Simulation summary

1T-RhTe2 (P-3m1); r2SCAN+rVV10; heat capacity at constant volume (50 K) 30.3 J/(mol K); heat capacity at constant volume (100 K) 55.8 J/(mol K); heat capacity at constant volume (200 K) 69.3 J/(mol K); heat capacity at constant volume (298 K) 72.3 J/(mol K); heat capacity at constant volume (600 K) 74.1 J/(mol K); heat capacity at constant volume (1000 K) 74.7 J/(mol K)
FeSi2 (P4/mmm); r²SCAN; heat capacity at constant volume (50 K) 4.2 J/(mol K); heat capacity at constant volume (100 K) 22.8 J/(mol K); heat capacity at constant volume (200 K) 50.7 J/(mol K); heat capacity at constant volume (298 K) 62.1 J/(mol K); heat capacity at constant volume (600 K) 71.4 J/(mol K); heat capacity at constant volume (1000 K) 73.5 J/(mol K) [experiment: FeSi2 (β-lebeauite, Cmce): heat capacity = 15.79 cal/(mol K) (298 K)]
Th3P4-type La3Te4; r2SCAN+rVV10; heat capacity at constant volume (50 K) 100.1 J/(mol K); heat capacity at constant volume (100 K) 149.1 J/(mol K); heat capacity at constant volume (200 K) 168.0 J/(mol K); heat capacity at constant volume (298 K) 171.5 J/(mol K); heat capacity at constant volume (600 K) 173.6 J/(mol K); heat capacity at constant volume (1000 K) 174.3 J/(mol K)
FSb3Sr5 (I4/mcm, #140); r2SCAN+rVV10; heat capacity at constant volume (50 K) 110.7 J/(mol K); heat capacity at constant volume (100 K) 176.4 J/(mol K); heat capacity at constant volume (200 K) 209.7 J/(mol K); heat capacity at constant volume (298 K) 216.9 J/(mol K); heat capacity at constant volume (600 K) 222.3 J/(mol K); heat capacity at constant volume (1000 K) 224.1 J/(mol K)
AlBaGaSe4 (P4/nbm, #125); r2SCAN+rVV10; heat capacity at constant volume (50 K) 65.1 J/(mol K); heat capacity at constant volume (100 K) 114.8 J/(mol K); heat capacity at constant volume (200 K) 151.9 J/(mol K); heat capacity at constant volume (298 K) 163.1 J/(mol K); heat capacity at constant volume (600 K) 171.5 J/(mol K); heat capacity at constant volume (1000 K) 173.6 J/(mol K)
BCo2Fe (Pnma, #62); r²SCAN; heat capacity at constant volume (50 K) 10.4 J/(mol K); heat capacity at constant volume (100 K) 38.0 J/(mol K); heat capacity at constant volume (200 K) 69.6 J/(mol K); heat capacity at constant volume (298 K) 82.8 J/(mol K); heat capacity at constant volume (600 K) 94.8 J/(mol K); heat capacity at constant volume (1000 K) 98.0 J/(mol K)
GeHgLi2Se4 (I-42m, #121); r2SCAN+rVV10; heat capacity at constant volume (50 K) 69.6 J/(mol K); heat capacity at constant volume (100 K) 117.6 J/(mol K); heat capacity at constant volume (200 K) 165.6 J/(mol K); heat capacity at constant volume (298 K) 181.6 J/(mol K); heat capacity at constant volume (600 K) 195.2 J/(mol K); heat capacity at constant volume (1000 K) 197.6 J/(mol K)
SrTe3O8 (P42/m); r²SCAN; heat capacity at constant volume (50 K) 42 J/(mol K); heat capacity at constant volume (100 K) 98 J/(mol K); heat capacity at constant volume (200 K) 184 J/(mol K); heat capacity at constant volume (298 K) 230 J/(mol K); heat capacity at constant volume (600 K) 278 J/(mol K); heat capacity at constant volume (1000 K) 292 J/(mol K)
MgCo2SbO6 (R3); r2SCAN+U; heat capacity at constant volume (50 K) 14 J/(mol K); heat capacity at constant volume (100 K) 56 J/(mol K); heat capacity at constant volume (200 K) 135 J/(mol K); heat capacity at constant volume (298 K) 181 J/(mol K); heat capacity at constant volume (600 K) 228 J/(mol K); heat capacity at constant volume (1000 K) 241 J/(mol K)
cesium tetrabromocadmate (Cs2CdBr4) (Pnma, #62); r2SCAN+rVV10; heat capacity at constant volume (50 K) 121.8 J/(mol K); heat capacity at constant volume (100 K) 153.3 J/(mol K); heat capacity at constant volume (200 K) 168.0 J/(mol K); heat capacity at constant volume (298 K) 171.5 J/(mol K); heat capacity at constant volume (600 K) 173.6 J/(mol K); heat capacity at constant volume (1000 K) 174.3 J/(mol K)
YbGa4 (C2/m); r²SCAN; heat capacity at constant volume (50 K) 56.0 J/(mol K); heat capacity at constant volume (100 K) 93.0 J/(mol K); heat capacity at constant volume (200 K) 114.5 J/(mol K); heat capacity at constant volume (298 K) 120.0 J/(mol K); heat capacity at constant volume (600 K) 123.5 J/(mol K); heat capacity at constant volume (1000 K) 124.5 J/(mol K)
CuFSeSr (P4/nmm, #129); r²SCAN; heat capacity at constant volume (50 K) 36.0 J/(mol K); heat capacity at constant volume (100 K) 67.2 J/(mol K); heat capacity at constant volume (200 K) 88.4 J/(mol K); heat capacity at constant volume (298 K) 94.4 J/(mol K); heat capacity at constant volume (600 K) 98.4 J/(mol K); heat capacity at constant volume (1000 K) 99.2 J/(mol K)